{"formula": "NbRu2", "sg": "I4/mmm", "xc": "PBEsol", "elastic Debye temperature [K]": 355.8}
{"formula": "Al2PSb", "sg": "P3m1", "xc": "PBEsol", "elastic Debye temperature [K]": 355.7}